Crystal  Symmetry  Functional  Remark  Result
amorphous Si81Y13La6 oxide  -  r2SCAN+rVV10  a learned potential made the glass  mass per unit volume 2.91 g/cm3
amorphous (HfO$_{2}$)$_{0.684}$(Ta$_{2}$O$_{5}$)$_{0.316}$  -  r2SCAN+rVV10  a learned potential made the glass  density (d) 8.724 g/cm3; Young's modulus 131.745 GPa; mean coordination of the cations 6.179; average nearest-neighbor bond length 2.053 Å; E$_{form}$ -3.373 eV/atom
K2AuAs  Cmcm  r2SCAN meta-GGA  -  theoretical density 4.930 g/cm3; average distance from each atom to its closest neighbor 2.933 Å; lattice parameter along the a axis 9.946 Å; b 7.585 Å; unit-cell parameter c 6.253 Å; average distance from the K site to its 15 nearest neighbors 3.710 Å
FeNiSi  Pnma  DFT (PBEsol)  -  theoretical density 7.54 g/cm3; decomposition energy ΔE$_{d}$ (compound minus competing phases) 99 meV/atom; DOS at the Fermi level 0.94 per eV per atom